Simulation summary

With r2SCAN, harmonic, at constant volume, we obtain for BaTiN2 (P4/nmm, No. 129) a constant-volume heat capacity at 298 K (r2SCAN, harmonic approximation) of 78.8 J/(mol K).